DFT results

With r2SCAN+rVV10, we obtain for tantalum selenide (TaSe) (R-3m, rhombohedral) a g(EF) of 0.34 per eV per atom.
With DFT (r2SCAN), we obtain for Hf2GaAl intermetallic (Amm2, orthorhombic) a g(EF) of 0.51 per eV per atom.
Calculations on Y4NiIn3 (P4/mmm) with DFT (r2SCAN) yield a g(EF) of 0.54 per eV per atom.
With DFT (r2SCAN), we obtain for tantalum vanadium germanide (TaVGe) (P4/nmm, tetragonal) a g(EF) of 0.46 per eV per atom.
With DFT (r2SCAN), we obtain for YZnAl2 (Cmcm) a g(EF) of 0.33 per eV per atom.
With r2SCAN+rVV10, we obtain for palladium bismuth antimonide (PdBiSb) (P4/nmm, tetragonal) a g(EF) of 0.29 per eV per atom.
With r2SCAN+rVV10, we obtain for calcium molybdenum telluride (CaMo6Te8) (R-3, rhombohedral) a g(EF) of 0.46 per eV per atom.
With DFT (r2SCAN), we obtain for barium samarium rhenium oxide (Ba2SmReO6) (Fm-3m, cubic) a g(EF) of 0.40 per eV per atom.
Calculations on FeCo5Ni12 intermetallic (Cmmm, orthorhombic) with DFT (r2SCAN) yield a g(EF) of 0.79 per eV per atom.
With DFT (r2SCAN), we obtain for La2IrPd3Ge4 (P-4m2) a g(EF) of 0.53 per eV per atom.
Calculations on Nb3Te4Se2 (P3m1, trigonal) with r2SCAN+rVV10 yield a g(EF) of 0.40 per eV per atom.
Calculations on ThNi2Al3 intermetallic (P6/mmm, hexagonal) with DFT (r2SCAN) yield a g(EF) of 0.41 per eV per atom.
Calculations on terbium osmium boride (TbOsB2) (Pnma, orthorhombic) with DFT (r2SCAN) yield a g(EF) of 0.38 per eV per atom.
With DFT (r2SCAN), we obtain for Ca13Mg2 intermetallic (P-1, triclinic) a g(EF) of 1.13 per eV per atom.
Calculations on NbFeGe (P4/nmm) with DFT (r2SCAN) yield a g(EF) of 0.40 per eV per atom.
Calculations on SrPd2Al10 (Cmcm) with DFT (r2SCAN) yield a g(EF) of 0.36 per eV per atom.
Calculations on CaPdAl2 intermetallic (Pnma, orthorhombic) with DFT (r2SCAN) yield a g(EF) of 0.33 per eV per atom.
With DFT (r2SCAN), we obtain for Sr3NiAu intermetallic (C2/m, monoclinic) a g(EF) of 0.78 per eV per atom.
Calculations on rubidium europium fluoride (RbEu2F8) (C2/m, monoclinic) with DFT (r2SCAN) yield a g(EF) of 0.84 per eV per atom.
Calculations on CaLa4Bi5 (Immm) with r2SCAN+rVV10 yield a g(EF) of 0.45 per eV per atom.
With r2SCAN+rVV10, we obtain for YbGeTe3 (P-31m, trigonal) a g(EF) of 0.87 per eV per atom.
With DFT (r2SCAN), we obtain for CaAgAl6 intermetallic (P4/mmm, tetragonal) a g(EF) of 0.17 per eV per atom.
With DFT (r2SCAN), we obtain for bismuth rhodium oxide (BiRh2O5) (Pnma, orthorhombic) a g(EF) of 0.34 per eV per atom.
With DFT (r2SCAN), we obtain for strontium copper titanium sulfide (Sr2CuTiS5) (Cmc2_1, orthorhombic) a g(EF) of 0.41 per eV per atom.